First-principles data

When Cr2O3 (R-3c) is measured, the ordered moment is 2.76 μB (for Cr, extrapolated to 0 K). Within r²SCAN+U, Cr2O3 [R-3c] is found to have a largest spin magnetic moment in an atom-centered sphere of 2.40 μB and an energy of the most stable non-altermagnetic spin configuration with respect to the most stable altermagnetic one of -53 meV per magnetic atom.